{"compound": "Cs2CeScSe4", "space_group": "#164", "method": "r²SCAN+rVV10", "electron effective mass m* [m0]": 0.77}
{"compound": "BaSrReN3", "space_group": "#194", "method": "r2SCAN", "m_e* in the ab plane [m0]": 1.3, "electron effective mass along c [m0]": 2.8}
{"compound": "melilite-type Ba2MgGe2O7", "system": "(101) slab, O (out of GeO) termination above Ba, 2 O, Ge (out of GeO) and MgO, from the bulk band edges", "method": "r2SCAN", "surface EA [eV]": 1.68}
{"compound": "ordered BaSn0.5Ge0.5", "space_group": "#38", "system": "+2.25% biaxial strain in the (001) plane, other dimensions held", "method": "MACE-MPA-0 (machine-learned potential)", "strain energy per atom [meV/atom]": 8.953, "mean biaxial stress (tension positive) [GPa]": 1.645}
{"compound": "CaSn2F6", "space_group": "#2", "system": "valence-band holes", "method": "r²SCAN+SOC", "Seebeck coefficient at 300 K and a carrier concentration of 1e+18 cm⁻³ [μV K⁻¹]": 656, "Seebeck coefficient at 300 K and a carrier concentration of 1e+19 cm⁻³ [μV K⁻¹]": 458, "Seebeck coefficient at 300 K and a carrier concentration of 1e+20 cm⁻³ [μV K⁻¹]": 263, "Seebeck coefficient at 300 K and a carrier concentration of 1e+21 cm⁻³ [μV K⁻¹]": 88}
{"compound": "cubic TmMg(100)/hexagonal MoS2(0001)", "method": "r²SCAN+rVV10", "shortest nearest-neighbour distance across the interface [angstrom]": 2.59, "dipole-induced potential shift at the interface [eV]": -1.70}
{"compound": "Ti4GaSn", "space_group": "#187", "method": "HSE06", "calculated band gap E_g [eV]": 0.00}
{"compound": "KAlTe2", "space_group": "#140", "system": "(101) slab, Te termination above KAl", "method": "r²SCAN+rVV10", "outward displacement of the outermost Te atoms relative to the slab centre [angstrom]": 0.25}
{"compound": "Ru4Ga3Ge", "space_group": "Pmmm", "method": "r2SCAN", "elastic constant C11 [GPa]": 351, "elastic constant C12 [GPa]": 164, "elastic constant C13 [GPa]": 163, "elastic constant C22 [GPa]": 358, "elastic constant C23 [GPa]": 156, "elastic constant C33 [GPa]": 357}
{"compound": "LaIn3S6", "space_group": "#11", "method": "r2SCAN", "RMS atomic displacement (La, a axis, 298 K) [angstrom]": 0.092, "La rms displacement from equilibrium along b, ⟨u_b²⟩^(1/2), at 298 K [angstrom]": 0.077, "r.m.s. amplitude of thermal vibration of La along the c-axis at T = 298 K [angstrom]": 0.097, "RMS atomic displacement (In, a axis, 298 K) [angstrom]": 0.109, "In rms displacement from equilibrium along b, ⟨u_b²⟩^(1/2), at 298 K [angstrom]": 0.098, "r.m.s. amplitude of thermal vibration of In along the c-axis at T = 298 K [angstrom]": 0.126}
{"compound": "Sr2NF", "space_group": "#227", "method": "r2SCAN", "N quadrupolar coupling constant C_Q (absolute value) [MHz]": 0.420, "highest pure quadrupole resonance frequency of nitrogen [MHz]": 0.315, "V_zz(F) [×10²¹ V/m²]": 1.24, "asymmetry parameter η of the F EFG tensor": 0.00}
{"compound": "Zr3Ir in contact with ZnO(0001)", "method": "r²SCAN with HSE06 band edges", "remark": "this method failed its lab check", "n-type barrier height [eV]": 0.02, "p-type barrier height [eV]": 2.48}